First-principles data

Calculations on Cs2ThAu2Te4 (space group C2/m) with PBEsol (remark: doubtful) yield a mass density of 7.014 g/cm3, an a of 19.06 Å, a c of 8.258 Å, a conventional unit cell angle β of 113.2 degrees and a mean bond length between the Cs site and its 10 nearest neighbours of 3.961 Å.